Simulation summary

r2SCAN+rVV10 gives rhombohedral Eu3US6 (europium uranium sulfide) [R-3, #148] an abs(m_spin) on Eu (SOC) of 6.54 μB, an abs(m_spin) on U (SOC) of 1.19 μB and a total spin magnetic moment with spin-orbit coupling of 20.86 μB per formula unit. r2SCAN+U predicts that monoclinic Na3Li2PuO6 (sodium lithium plutonium oxide) [C2/m, #12] has an abs(m_spin) on Pu (SOC) of 1.15 μB and a total spin magnetic moment with spin-orbit coupling of 0.97 μB per formula unit. r2SCAN+U predicts that monoclinic La3Cr2AmV2O12 [P2, #3] has an abs(m_spin) on Cr (SOC) of 2.34 μB, an abs(m_spin) on Am (SOC) of 5.43 μB and an abs(m_spin) on V (SOC) of 1.41 μB. r²SCAN predicts that Cu3Ti2Ta2O12 [C2/m] has an abs(m_spin) on Cu (SOC) of 0.65 μB. r2SCAN+U predicts that trigonal TlNiPuF6 (thallium nickel plutonium fluoride) [P-31c, #163] has an abs(m_spin) on Ni (SOC) of 1.74 μB and an abs(m_spin) on Pu (SOC) of 4.23 μB. r²SCAN gives orthorhombic Mn-Ir-In compound MnIr6In5 [Cmmm, #65] an abs(m_spin) on Mn (SOC) of 4.05 μB, an abs(m_spin) on Ir (SOC) of 0.11 μB and a total spin magnetic moment with spin-orbit coupling of 4.69 μB per formula unit. r2SCAN+U gives monoclinic YCr4Cm3O12 [Pm, #6] an abs(m_spin) on Cr (SOC) of 2.37 μB, a size of the spin moment μS per curium atom with spin-orbit interaction included of 6.19 μB and a total spin magnetic moment with spin-orbit coupling of 6.83 μB per formula unit. r2SCAN+rVV10 predicts that monoclinic NaCa2PbCl8 (sodium calcium lead chloride) [P2/m, #10] has an abs(m_spin) on Pb (SOC) of 0.17 μB.